formula & space group & system & theory & remark & result \\
\hline
KAs(001)/BaSnO$_3$(100) & - & - & r2SCAN+rVV10 with HSE06 band edges & - & E$_v$(film) - E$_v$(substrate) 2.57 eV; E$_c$(film) - E$_c$(substrate) 1.33 eV \\
HfTeS$_4$ & P2/m & - & r2SCAN+rVV10 & - & elastic tensor component C$_{11}$ 138 GPa; elastic tensor component C$_{12}$ 28.0 GPa; elastic tensor component C$_{13}$ 11.0 GPa; elastic tensor component C$_{22}$ 131 GPa; elastic tensor component C$_{23}$ 10.2 GPa; elastic tensor component C$_{33}$ 30.6 GPa \\
K2AlF5 & P4/mmm & - & r2SCAN (on a learned potential's structures, which DFT didn't relax again where its forces were small, with any size correction from that potential's own relaxations) & - & fluorine vacancy migration energy for three-dimensional diffusion 1.413 eV \\
Mn3C2 & R-3c & - & r2SCAN & - & shear elastic modulus 109 GPa; tensile modulus 283 GPa; Poisson's coefficient ν 0.30; calculated density 6.57 g cm⁻³; hydrostatic bulk modulus 241 GPa; universal elastic anisotropy (A$_U$) 0.18 \\
O-terminated diamond(001) contacted by YIn$_3$ & - & - & r2SCAN with HSE06 band edges & this method failed its lab check & E$_c$ − E$_F$ at the interface 3.76 eV; E$_F$ − E$_v$ at the interface 1.54 eV \\
ordered BaIn$_{0.5}$Ga$_{1.5}$ & Fmmm & - & r2SCAN & - & imaginary dielectric function ε$_2$ (interband only) at 3 eV 12; imaginary dielectric function ε$_2$ (interband only) at 5 eV 7.9 \\
CaSnF$_6$ & R$\bar{3}$ & free carriers (electrons) & HSE06 with spin–orbit coupling & - & Seebeck coefficient at 600 K and a carrier concentration of 1e+18 cm⁻³ -540 μV K⁻¹; Seebeck coefficient at 600 K and a carrier concentration of 1e+19 cm⁻³ -343 μV K⁻¹; Seebeck coefficient at 600 K and a carrier concentration of 1e+20 cm⁻³ -160 μV K⁻¹; Seebeck coefficient at 600 K and a carrier concentration of 1e+21 cm⁻³ -44 μV K⁻¹ \\
CsNiF$_3$ & R$\bar{3}$m & (01$\bar{1}$2) surface, terminated by a half-occupied layer of F, with Cs beneath, from the bulk band edges & r2SCAN+U & - & surface electron affinity (EA) 1.7 eV \\
Sr2ScAlS5 & Cmc2_1 & evaluated at temperature T = 600 K & r2SCAN & - & a-axis phonon thermal conductivity κ$_{ph}$ 2.2 W m⁻¹ K⁻¹; lattice thermal conductivity κ$_l$ in the b direction 0.79 W m⁻¹ K⁻¹; lattice thermal conductivity along the c axis 0.87 W m⁻¹ K⁻¹ \\
Sr2MgAu2 & P4/mbm & - & r2SCAN & - & volume-specific absorption cross-section σ$_{abs}$/V of a small sphere in H₂O (400–700 nm) 43 μm²/μm³; volume-specific absorption cross-section σ$_{abs}$/V of a small sphere in H₂O (700–1350 nm) 6.3 μm²/μm³ \\
Ge(IO$_3$)$_4$ & P$\bar{1}$ & - & HSE06 & - & computed energy gap 4.3 eV \\
Ac$_3$Si$_2$S$_8$I & C2/c & P dopant on a Si site, Δμ at the growth limit of lowest defect ΔH$_f$ & r2SCAN+rVV10 with HSE06 band edges & further charges may be stable & E$_{form}$ at the VBM (q = +1) -1.63 eV; E$_{form}$ at the VBM (q = 0) 1.25 eV; E$_{form}$ at the VBM (q = -1) 3.56 eV; E$_{form}$ at the VBM (q = -2) 7.00 eV; E$_{form}$ at the VBM (q = -3) 10.25 eV \\